{"formula": "4H-germanium", "sg": "P63/mmc, no. 194", "xc": "PW91", "unit cell volume (8 atoms) [Å³]": 193.1}
{"formula": "CaPd3", "sg": "R-3m", "xc": "DFT (r2SCAN)", "volume of the unit cell (hexagonal axes) [Å³]": 658.1, "number of formula units Z": 9, "volume per atom [Å³]": 18.28}
{"formula": "3R-tantalum(IV) selenide", "sg": "R3m, no. 160", "xc": "r2SCAN+rVV10", "cell volume V (hexagonal axes, 9 atoms) [Å³]": 200.9}
{"formula": "Na2CdSn", "sg": "P63/mmc, no. 194", "xc": "DFT (r2SCAN)", "volume of the conventional unit cell (Z = 2) [Å³]": 217.6}
{"formula": "zinc-blende InSb", "sg": "F-43m", "xc": "DFT (PBE)", "volume of the unit cell (8 atoms) [Å³]": 292.4}
{"formula": "2H-tin(IV) sulfide", "sg": "P-3m1, no. 164", "xc": "DFT (LDA)", "volume of the conventional unit cell [Å³]": 65.24, "number of atoms in the cell": 3}
{"formula": "La12CoNi9Ir2Al12", "sg": "Pm", "xc": "r2SCAN+rVV10", "unit cell volume [Å³]": 752.0, "number of formula units Z": 1}
{"formula": "Cu2InBTe4", "sg": "I-4", "xc": "DFT (r2SCAN)", "cell volume V (16 atoms) [Å³]": 414.1}
{"formula": "Cs2PtC2", "sg": "P-3m1", "xc": "DFT (PBEsol)", "cell volume [Å³]": 139.8, "number of formula units Z": 1}
{"formula": "HfTaGe", "sg": "Pnma, no. 62", "xc": "DFT (r2SCAN)", "cell volume (Z = 4) [Å³]": 217.0, "volume per atom [Å³]": 18.08}
{"formula": "RbLiZnO2", "sg": "C2/m", "xc": "DFT (r2SCAN)", "volume of the conventional unit cell (20 atoms) [Å³]": 272.7}
{"formula": "Ni7RhPd2", "sg": "C2, no. 5", "xc": "HSEsol", "unit cell volume [Å³]": 241.5, "number of formula units Z": 2, "volume per atom [Å³]": 12.07}
{"formula": "Li5Cu10Al2Si3", "sg": "C2/m, no. 12", "xc": "DFT (r2SCAN)", "conventional cell volume [Å³]": 476.0, "number of formula units Z": 2}
{"formula": "Tb3Al", "sg": "Pm-3m, no. 221", "xc": "DFT (r2SCAN)", "volume of the unit cell (Z = 1) [Å³]": 107.6, "volume per atom [Å³]": 26.90}
{"formula": "Mg18GeSe6S13", "sg": "R-3", "xc": "r2SCAN+rVV10", "unit cell volume (hexagonal axes, 114 atoms) [Å³]": 2108}
{"formula": "Cr4WC4N", "sg": "R-3m, no. 166", "xc": "SevenNet-0 (machine-learned potential)", "cell volume (hexagonal axes) [Å³]": 267.5, "number of atoms in the cell": 30, "volume per atom [Å³]": 8.917}